Computed values

The Y–Y complex (Y_Ca–Y_Ca) in alpha-CaF2 was studied in r2SCAN meta-GGA (remark: the host may rearrange around Y_Ca–Y_Ca(-2); the host may rearrange around Y_Ca(-1)), where its binding energy (positive if they attract) (Y_Ca(-1) + Y_Ca(-1) → Y_Ca–Y_Ca(-2)) equals 0.52 eV.
The B–C complex (B_Si–C_Si) in 4H-SiC was studied in HSE06 hybrid DFT, where its binding energy (positive if they attract) (Fermi level at the valence band's top) equals 0.84 eV, its binding energy (positive if they attract) (Fermi level at mid-gap) equals -0.05 eV, its binding energy (positive if they attract) (Fermi level at the conduction band's bottom) equals -0.05 eV and its binding energy (positive if they attract) (between neutral defects) equals 0.49 eV.
The Si–Ti complex (Si_Hf–Ti_Hf) in monoclinic HfO2 [P21/c] was studied in PBE0, where its binding energy (positive if they attract) (Si_Hf(+1) + Ti_Hf(0) → Si_Hf–Ti_Hf(+1)) equals 0.41 eV, its binding energy (positive if they attract) (Si_Hf(0) + Ti_Hf(0) → Si_Hf–Ti_Hf(0)) equals 0.30 eV, its binding energy (positive if they attract) (Si_Hf(0) + Ti_Hf(-1) → Si_Hf–Ti_Hf(-1)) equals 0.35 eV and its binding energy (positive if they attract) (Si_Hf(-1) + Ti_Hf(-1) → Si_Hf–Ti_Hf(-2)) equals 0.18 eV.
The Be–Ge complex (Be_Al–Ge_Al) in 2H-AlN was studied in HSE06 hybrid DFT, where its binding energy (positive if they attract) (Be_Al(0) + Ge_Al(+1) → Be_Al–Ge_Al(+1)) equals 0.09 eV, its binding energy (positive if they attract) (Be_Al(-1) + Ge_Al(+1) → Be_Al–Ge_Al(0)) equals 0.65 eV and its binding energy (positive if they attract) (Be_Al(-1) + Ge_Al(-1) → Be_Al–Ge_Al(-2)) equals -0.21 eV.
The Al–Ge complex (Al_Si–Ge_Si) in diamond cubic Si [Fd-3m] was studied in HSE06 hybrid DFT, where its binding energy (positive if they attract) (Al_Si(-1) + Ge_Si(0) → Al_Si–Ge_Si(-1)) equals 0.05 eV.
N on C's site next to a vacancy of C in C [Fd-3m] was studied in HSE06 hybrid DFT, where its binding energy (positive if they attract) (Fermi level at the valence band's top) equals 1.07 eV, its binding energy (positive if they attract) (Fermi level at mid-gap) equals 3.52 eV, its binding energy (positive if they attract) (Fermi level at the conduction band's bottom) equals 3.49 eV and its binding energy (positive if they attract) (between neutral defects) equals 4.66 eV.
Within r2SCAN meta-GGA, O on As's site next to Si on As's site in zinc-blende GaAs [F-43m] (remark: the host may rearrange around O_As–Si_As(-2); the host may rearrange around O_As(-1)) is found to have a binding energy (positive if they attract) (O_As(-1) + Si_As(-1) → O_As–Si_As(-2)) of -0.10 eV.
Within r2SCAN meta-GGA, the F–vacancy complex (F_O–V_Ti) in rutile TiO2 [P42/mnm] (remark: sensitive to the host's soft mode; the host may rearrange around F_O–v_Ti(+1); F_O–v_Ti can rearrange into a lower defect; the host may rearrange around v_Ti(0)) is found to have a binding energy (positive if they attract) (F_O(+1) + v_Ti(0) → F_O–v_Ti(+1)) of 0.32 eV.
Within HSE06 hybrid DFT, the Sr–vacancy complex (Sr_Hf–V_O) in ordered Hf0.5Zr0.5O2 [Pc] (an ordered alloy) (remark: the host may rearrange around Sr_Hf–v_O(+2); the host may rearrange around Sr_Hf(+2)) is found to have a binding energy (positive if they attract) (Fermi level at the host's own trapped hole's level) of 0.47 eV.
Within PBE0, B on Si's site next to interstitial Na in α-quartz SiO2 [P3221] is found to have a binding energy (positive if they attract) (B_Si(0) + Na_i(+1) → B_Si–Na_i(+1)) of 0.53 eV and a binding energy (positive if they attract) (B_Si(-1) + Na_i(+1) → B_Si–Na_i(0)) of 1.39 eV.
Within r2SCAN meta-GGA, Si on As's site next to interstitial H in cubic BAs [F-43m] is found to have a binding energy (positive if they attract) (Si_As(-1) + H_i(+1) → Si_As–H_i(0)) of 1.59 eV and a binding energy (positive if they attract) (Si_As(-1) + H_i(-1) → Si_As–H_i(-2)) of -0.33 eV.
The Ga–vacancy complex (Ga_Sb–V_Sb) in zinc-blende GaSb [F-43m] was studied in HSE06 hybrid DFT (remark: Ga_Sb–v_Sb can rearrange into a lower defect; v_Sb can rearrange into a lower defect), where its binding energy (positive if they attract) (Ga_Sb(-2) + v_Sb(+1) → Ga_Sb–v_Sb(-1)) equals 0.67 eV.
The B–La complex (B_Si–La_Hf) in hafnon (HfSiO4) was studied in PBE0 (remark: the host may rearrange around B_Si–La_Hf(+1)), where its binding energy (positive if they attract) (B_Si(+1) + La_Hf(0) → B_Si–La_Hf(+1)) equals 1.28 eV.
Zr on Sc's site next to interstitial H in cubic Sc2O3 [Ia-3] was studied in PBE0, where its binding energy (positive if they attract) (Zr_Sc(+1) + H_i(+1) → Zr_Sc–H_i(+2)) equals -0.21 eV, its binding energy (positive if they attract) (Zr_Sc(+1) + H_i(-1) → Zr_Sc–H_i(0)) equals 0.47 eV and its binding energy (positive if they attract) (Zr_Sc(-1) + H_i(-1) → Zr_Sc–H_i(-2)) equals -0.06 eV.
Within HSE06 hybrid DFT, Al on Zn's site next to Al on Zn's site in wurtzite ZnO [P63mc] is found to have a binding energy (positive if they attract) (Fermi level at the valence band's top) of -0.60 eV, a binding energy (positive if they attract) (Fermi level at mid-gap) of -0.60 eV, a binding energy (positive if they attract) (Fermi level at the conduction band's bottom) of -0.60 eV and a binding energy (positive if they attract) (between neutral defects) of -0.60 eV.
Within HSE06 hybrid DFT, the Nb–Sb complex (Nb_Sn–Sb_Sn) in rutile SnO2 [P42/mnm] is found to have a binding energy (positive if they attract) (Nb_Sn(+1) + Sb_Sn(+1) → Nb_Sn–Sb_Sn(+2)) of -0.30 eV and a binding energy (positive if they attract) (Nb_Sn(+1) + Sb_Sn(+1) + e⁻ → Nb_Sn–Sb_Sn(+1)) of -0.23 eV.
The Hf–vacancy complex (Hf_Al–V_Al) in rhombohedral LaAlO3 was studied in HSE06 hybrid DFT (remark: a level of Hf_Al–v_Al may be missing), where its binding energy (positive if they attract) (between neutral defects) equals 4.24 eV.
Within HSE06 hybrid DFT, N on O's site next to Ti on In's site in bixbyite In2O3 [Ia-3] (remark: N_O–Ti_In(+5) may not be converged) is found to have a binding energy (positive if they attract) (N_O(+4) + Ti_In(+1) → N_O–Ti_In(+5)) of -1.15 eV.
Within r2SCAN meta-GGA, the Ca–vacancy complex (Ca_Al–V_Al) in α-Al2O3 (remark: Ca_Al–v_Al(-4) may not be converged; Ca_Al–v_Al can rearrange into a lower defect; v_Al can rearrange into a lower defect) is found to have a binding energy (positive if they attract) (Ca_Al(-1) + v_Al(-3) → Ca_Al–v_Al(-4)) of -0.82 eV.
An oxygen–silicon divacancy (V_O–V_Si) in Si2N2O [Cmc21] was studied in r2SCAN meta-GGA (remark: v_O–v_Si(-3) may not be converged; v_Si(-3) may not be converged; v_Si can rearrange into a lower defect), where its binding energy (positive if they attract) (v_O(0) + v_Si(-3) → v_O–v_Si(-3)) equals 2.44 eV.
Within HSE06 hybrid DFT, the N–vacancy complex (N_Te–V_Zn) in zinc-blende ZnTe (remark: N_Te–v_Zn(+1) can rearrange into a lower defect; the host may rearrange around N_Te–v_Zn(+1); N_Te–v_Zn can rearrange into a lower defect) is found to have a binding energy (positive if they attract) (N_Te(-1) + v_Zn(0) + 2 h⁺ → N_Te–v_Zn(+1)) of 0.57 eV.
Within r2SCAN meta-GGA, Li on Mg's site next to Na on Mg's site in MgO [Fm-3m] is found to have a binding energy (positive if they attract) (Li_Mg(-1) + Na_Mg(-1) → Li_Mg–Na_Mg(-2)) of -0.47 eV.
The P–vacancy complex (P_Te–V_Te) in zinc-blende CdTe [F-43m] was studied in HSE06 hybrid DFT (remark: the host may rearrange around P_Te(+1)), where its binding energy (positive if they attract) (Fermi level at the valence band's top) equals 0.36 eV.
Within PBE0, the P–Ti complex (P_Si–Ti_Si) in beta-Si3N4 [P63/m] (remark: some electrons of P_Si–Ti_Si(-3) may be the host's own) is found to have a binding energy (positive if they attract) (P_Si(-2) + Ti_Si(-1) → P_Si–Ti_Si(-3)) of -0.01 eV.